DFT results

Calculations on BaCa2LaAu4 in R-3m with DFT (r2SCAN) yield an absorption of a small sphere in water (400 to 700 nm) of 34 μm²/μm³ and an absorption of a small sphere in water (700 to 1350 nm) of 6.9 μm²/μm³.
Calculations on Mg₂Rh₂Ga₃ in #12 with DFT (r2SCAN) yield an absorption of a small sphere in water (400 to 700 nm) of 19 μm²/μm³ and an absorption of a small sphere in water (700 to 1350 nm) of 6.2 μm²/μm³.
With DFT (r2SCAN), we obtain for ScAg8Zn4 in I4/mmm an absorption of a small sphere in water (400 to 700 nm) of 21 μm²/μm³ and an absorption of a small sphere in water (700 to 1350 nm) of 3.0 μm²/μm³.
With r2SCAN+U, we obtain for TlNiAtO6 in P312 an absorption of a small sphere in water (400 to 700 nm) of 9.4 μm²/μm³ and an absorption of a small sphere in water (700 to 1350 nm) of 3.3 μm²/μm³.
Calculations on CsNb6S8 in P-3 with DFT (r2SCAN) yield an absorption of a small sphere in water (400 to 700 nm) of 13 μm²/μm³ and an absorption of a small sphere in water (700 to 1350 nm) of 3.1 μm²/μm³.
Calculations on BaRhPt₂Ga₄ in #166 with DFT (r2SCAN) yield an absorption of a small sphere in water (400 to 700 nm) of 22 μm²/μm³ and an absorption of a small sphere in water (700 to 1350 nm) of 5.6 μm²/μm³.
With DFT (r2SCAN), we obtain for TiNb2AuN in P4/mmm an absorption of a small sphere in water (400 to 700 nm) of 13 μm²/μm³ and an absorption of a small sphere in water (700 to 1350 nm) of 4.1 μm²/μm³.
With DFT (r2SCAN), we obtain for YIrB₄ in #55 an absorption of a small sphere in water (400 to 700 nm) of 11 μm²/μm³ and an absorption of a small sphere in water (700 to 1350 nm) of 7.3 μm²/μm³.